Calculated properties

r²SCAN+U predicts that Ce₃CmZr₄O₁₄ (R3̄m, No. 166) has a net magnetisation of 10 μB per formula unit and a saturation magnetisation μ_0M_s of 0.38 T.
r²SCAN+rVV10 predicts that CmH2Cl (P-3m1) has a net magnetisation of 0.00 μB per formula unit.
r2SCAN predicts that LaCm4N5 (I4) has a net magnetisation of 28 μB per formula unit, a saturation magnetisation μ_0M_s of 1.97 T and a spin polarization P at the Fermi energy of 87 %.
r²SCAN+U gives NaBaFeCmO6 (F-43m) a net magnetisation of 9 μB per formula unit, a saturation magnetisation μ_0M_s of 0.78 T and a spin polarization P at the Fermi energy of 100 %.